Calculated properties

Compound  Space group  Functional  Result
ordered Zr₀.₅Ti₀.₅Al  P4/mmm, No. 123  r2SCAN meta-GGA  mean Bader charge on zirconium atoms 0.75 e; mean Bader charge on titanium atoms 0.78 e; mean Bader charge on aluminum atoms -0.76 e
Sr₆YCr(BO₃)₆  R3̄, No. 148  r2SCAN+U  mean Bader charge on strontium atoms 1.66 e; mean Bader charge on yttrium atoms 2.29 e; mean Bader charge on chromium atoms 1.92 e; mean Bader charge on boron atoms 2.39 e; mean Bader charge on oxygen atoms -1.58 e
Mg5Rh4Cu  P4/mmm  r2SCAN meta-GGA  mean Bader charge on magnesium atoms 1.58 e; mean Bader charge on rhodium atoms -1.67 e; mean Bader charge on copper atoms -1.20 e
ordered BaPt₃As₀.₅P₀.₅  R3̄m, No. 166  r2SCAN meta-GGA  mean Bader charge on barium atoms 1.37 e; mean Bader charge on platinum atoms -0.50 e; mean Bader charge on arsenic atoms 0.12 e; mean Bader charge on phosphorus atoms 0.13 e
intermetallic Cr₂Ir  Fd3̄m, No. 227  r2SCAN meta-GGA  mean Bader charge on chromium atoms 0.51 e; mean Bader charge on iridium atoms -1.02 e
Hf2Pd9Sb  P4/mmm  r2SCAN meta-GGA  mean Bader charge on hafnium atoms 1.85 e; mean Bader charge on palladium atoms -0.47 e; mean Bader charge on antimony atoms 0.51 e
Cs₂PdPt₃O₆ (cesium palladium platinum oxide)  R3̄m, No. 166  r2SCAN meta-GGA  mean Bader charge on cesium atoms 0.85 e; mean Bader charge on palladium atoms 1.34 e; mean Bader charge on platinum atoms 0.83 e; mean Bader charge on oxygen atoms -0.92 e
MgPd₃B (magnesium palladium boride)  Cc, No. 9  r2SCAN meta-GGA  mean Bader charge on magnesium atoms 1.61 e; mean Bader charge on palladium atoms -0.58 e; mean Bader charge on boron atoms 0.12 e
intermetallic La₂FeCo₃  Cmcm, No. 63  r2SCAN meta-GGA  mean Bader charge on lanthanum atoms 1.04 e; mean Bader charge on iron atoms -0.19 e; mean Bader charge on cobalt atoms -0.63 e
TiCoRhGe (titanium cobalt rhodium germanide)  F4̄3m, No. 216  r2SCAN meta-GGA  mean Bader charge on titanium atoms 1.42 e; mean Bader charge on cobalt atoms -0.15 e; mean Bader charge on rhodium atoms -1.11 e; mean Bader charge on germanium atoms -0.17 e
BiTiSbO₆  P3̄1c, No. 163  r2SCAN meta-GGA  mean Bader charge on bismuth atoms 2.12 e; mean Bader charge on titanium atoms 2.35 e; mean Bader charge on antimony atoms 3.07 e; mean Bader charge on oxygen atoms -1.26 e
SrPtCd  Pnma  r2SCAN meta-GGA  mean Bader charge on strontium atoms 1.36 e; mean Bader charge on platinum atoms -1.44 e; mean Bader charge on cadmium atoms 0.08 e
Sc2MgHfAs4  P2/m  r2SCAN meta-GGA  mean Bader charge on scandium atoms 1.68 e; mean Bader charge on magnesium atoms 1.67 e; mean Bader charge on hafnium atoms 1.88 e; mean Bader charge on arsenic atoms -1.73 e
KPbF₃ (potassium lead fluoride)  P2₁3, No. 198  r2SCAN meta-GGA  mean Bader charge on potassium atoms 0.89 e; mean Bader charge on lead atoms 1.58 e; mean Bader charge on fluorine atoms -0.82 e
intermetallic YNi₂Al₃  P6/mmm, No. 191  r2SCAN meta-GGA  mean Bader charge on yttrium atoms 1.66 e; mean Bader charge on nickel atoms -2.33 e; mean Bader charge on aluminum atoms 1.00 e
Ca₃Mn₄Si₄ (calcium manganese silicide)  I4̄3m, No. 217  r2SCAN meta-GGA  mean Bader charge on calcium atoms 1.39 e; mean Bader charge on manganese atoms 0.26 e; mean Bader charge on silicon atoms -1.30 e
Ba₂SnGeN  P2₁/m, No. 11  r2SCAN+rVV10  mean Bader charge on barium atoms 1.29 e; mean Bader charge on tin atoms -0.74 e; mean Bader charge on germanium atoms -0.17 e; mean Bader charge on nitrogen atoms -1.66 e
CaAu3  P63/mmc  r2SCAN meta-GGA  mean Bader charge on calcium atoms 1.43 e; mean Bader charge on gold atoms -0.48 e
Ca₂PtSi₃ (calcium platinum silicide)  P6/mmm, No. 191  r2SCAN meta-GGA  mean Bader charge on calcium atoms 1.43 e; mean Bader charge on platinum atoms -1.81 e; mean Bader charge on silicon atoms -0.35 e
CrHfN2  I41/amd  r2SCAN meta-GGA  mean Bader charge on chromium atoms 1.42 e; mean Bader charge on hafnium atoms 2.24 e; mean Bader charge on nitrogen atoms -1.83 e
KCu(CO₃)F  Pmc2₁, No. 26  r2SCAN+U  mean Bader charge on potassium atoms 0.88 e; mean Bader charge on copper atoms 1.32 e; mean Bader charge on carbon atoms 2.36 e; mean Bader charge on oxygen atoms -1.27 e; mean Bader charge on fluorine atoms -0.76 e
BaIrAgGa2  P4/mmm  r2SCAN meta-GGA  mean Bader charge on barium atoms 1.31 e; mean Bader charge on iridium atoms -1.32 e; mean Bader charge on silver atoms -0.35 e; mean Bader charge on gallium atoms 0.18 e
intermetallic Sc₂PdZn  Fm3̄m, No. 225  r2SCAN meta-GGA  mean Bader charge on scandium atoms 1.54 e; mean Bader charge on palladium atoms -1.96 e; mean Bader charge on zinc atoms -1.12 e
intermetallic Zr₂MoRu  P4/mmm, No. 123  r2SCAN meta-GGA  mean Bader charge on zirconium atoms 1.31 e; mean Bader charge on molybdenum atoms -1.08 e; mean Bader charge on ruthenium atoms -1.53 e